DFT results

| formula | space group | functional | remark | result |
|---|---|---|---|---|
| rhombohedral CuTaO₃ | No. 148 | r2SCAN+SOC | The undoped crystal's own electrons and holes change the coefficient by 10 μV/K or more up to 10¹⁸ per cm³ at 900 K, and the second set's often at heavier doping and lower temperature too. Those values hang on the gap, and on giving electrons and holes the same relaxation time. r2SCAN usually makes a gap too narrow. HSE06 gives these bands a gap of 2.93 eV; The holes are so heavy that they may hop rather than move in bands, which the calculation assumes | intrinsic carrier concentration at 900 K 1.8e+17 cm^-3 |
| Cu2CdGeTe3S | Cm | HSE06+SOC | - | intrinsic carrier concentration at 600 K 2.8e+16 cm^-3; intrinsic carrier concentration at 900 K 5.4e+17 cm^-3 |
| orthorhombic BaMgSnSb₂ | No. 36 | r2SCAN+SOC | The undoped crystal's own electrons and holes change the coefficient by 10 μV/K or more up to 10²¹ per cm³ at 300 K, up to 10²¹ at 600 K and up to 10²¹ at 900 K, and the second set's often at heavier doping and lower temperature too. Those values, of which some even have their sign reversed, hang on the overlap, and on giving electrons and holes the same relaxation time. r2SCAN can close a real gap. HSE06 gives these bands no gap | intrinsic carrier concentration at room temperature 2e+20 cm^-3; intrinsic carrier concentration at 600 K 2.2e+20 cm^-3; intrinsic carrier concentration at 900 K 2.5e+20 cm^-3 |
| monoclinic Ca₂Ag₃AsO₆ | No. 12 | r2SCAN+SOC | - | intrinsic carrier concentration at 900 K 2.5e+16 cm^-3 |